Ti2CoNi3Al10 [Amm2, orthorhombic]
functional: HSE06
cell volume (Z = 2): 434.4 Å³

PdCuBr6 [C2/m, monoclinic]
functional: r²SCAN+D3(BJ)
cell volume V: 441.4 Å³
number of atoms in the cell: 16

Zn6Te2S3Se [Pmm2, orthorhombic]
functional: LDA
unit cell volume: 262.8 Å³
number of formula units Z: 1
volume per atom: 21.90 Å³

Zr2PtNi [P4/mmm]
functional: PBEsol
cell volume V: 68.23 Å³
number of formula units Z: 1